Simulation summary

K1 Ni1 O3 Sr1 in Cmce / PBE+U / net magnetisation per formula unit 0.00 μB
Mg3 S2 Se1 in P-3m1 / r²SCAN / magnetic moment 0.00 μB per formula unit
Ge3 Mn1 S2 Te2 in R-3m / r2SCAN-L (remark: another spin order may be lower) / total spin moment 5.00 μB/formula unit
Fe1 Ni4 Pd1 in C2/m / r²SCAN / magnetic moment 6.3 μB per formula unit
perovskite KCoF3 in Pm-3m / PBE+D3 (remark: in its own antiferromagnetic order) / magnetic moment 0.00 μB per formula unit
Ba3 Cl2 O5 Tb2 in I4/mmm / PBEsol (remark: other calculations of this phase find no net moment) / net magnetic moment 12.0 μB/formula unit
Ca3 Mn5 N8 in P-4 / r²SCAN (remark: the magnetic order is undecided) / total spin moment 7.02 μB/formula unit
Fe1 Se1 in P63/mmc / v2-sregTM (remark: other calculations of this phase find no net moment) / net magnetisation 2.04 μB per formula unit